{"compound": "cubic Li2PtIn", "space_group": "#216", "method": "r²SCAN", "room-temperature resistivity [μΩ-cm]": 9.0}